DFT results

At the r²SCAN level, Zr₂P₃S in No. 99 shows a nearest neighbours (P–P) of 2.55 Å, a nearest neighbours (Zr–S) of 2.69 Å and a nearest neighbours (Zr–P) of 2.70 Å.